Calculated properties

formula & symmetry & system & functional & remark & result & experimental value \\
\hline
RbBa$_{4}$Sb$_{3}$O & I4/mcm & 600 K & r2SCAN+rVV10 & - & median free path (heat carriers) 9.2 nm; median speed (heat carriers) 1.7 km/s; median lifetime (heat carriers) 5.6 ps & - \\
ZnAu$_{2}$F$_{8}$ & P2$_{1}$/c & 300 K & r²SCAN & - & median free path (heat carriers) 11 nm; median speed (heat carriers) 1.4 km/s; median lifetime (heat carriers) 7.0 ps & - \\
ZnBr2 & I41/acd & interstitial Li, in the growth that favours it most & r2SCAN+rVV10 with HSE06 band edges & further charges may be stable & formation energy with Fermi level at valence band top (charge +1) -2.16 eV & - \\
ordered Mg$_{0.25}$Hg$_{0.75}$Te & Pmn2$_{1}$ & - & r2SCAN+rVV10 shifted to the HSE06 gap & - & calculated onset above band gap 0.06 eV; onset of direct absorption at 10 per μm 2.26 eV; direct absorption at 589 nm 8.6 per μm; efficiency of an ideal solar cell 0.5 μm thick by direct absorption 25.4 % & - \\
CoAs$_{2}$O$_{6}$ & P-31m & - & HSE06 & - & calculated band gap 4.07 eV & - \\
delafossite CuAlO2 & R-3m & +0.5% biaxial strain in the (10-10) plane & GGA-PBEsol & - & lowest optical phonon at the zone centre (negative if imaginary) 154.6 cm⁻¹; mean lattice thermal conductivity at 300 K 59.48 W/(m K); lattice thermal conductivity across the c axis at 300 K 53.09 W/(m K); lattice thermal conductivity along the c axis at 300 K 72.27 W/(m K); mean lattice thermal conductivity at 300 K with a single isotope of each element 60.35 W/(m K) & unstrained CuAlO2 (delafossite, R-3m): thermal conductivity 3.5 W/(m K) (298 K, bulk material), thermal conductivity 3.5 W/(m K) (298 K) \\
Rb$_{2}$CO$_{3}$ & P2$_{1}$/c & - & optB88-vdW & - & lattice constant a 5.887 Å; lattice constant b 10.176 Å; lattice constant c 7.139 Å; cell angle β 99.28 degrees & - \\
ordered Mg$_{0.75}$Zn$_{0.25}$S & P-43m & neutral missing magnesium atom (VMg), under magnesium-rich conditions & r²SCAN & - & change of net moment 0.0 μB & - \\
quaternary Heusler MnFeCoGa & F-43m & +1.5% biaxial strain in the (001) plane, other dimensions held & PBEsol+DMFT & - & largest lasting moment of a d shell in the paramagnet 3.153 μB; largest instantaneous moment of a d shell 3.406 μB & - \\
anatase (TiO$_{2}$) & - & magnesium–magnesium defect pair (MgTi–MgTi) & r²SCAN & the host may rearrange around Mg_Ti–Mg_Ti(-1) & transition level above valence band (-1/-4) 0.78 eV & - \\
Fe$_{6}$GaTe$_{6}$ & Fmmm & - & r²SCAN & the magnetic order is undecided & largest atomic moment 3.12 μB; magnetisation 0.00 T; size of the spin polarisation at Fermi level 0.00 %; lead of parallel spins over the best other order -136 meV per magnetic atom & - \\
Sc$_{2}$S$_{3}$ & P-1 & - & r²SCAN & - & mean Bader basin volume (Sc) 10.1 Å³; mean Bader basin volume (S) 29.1 Å³ & - \\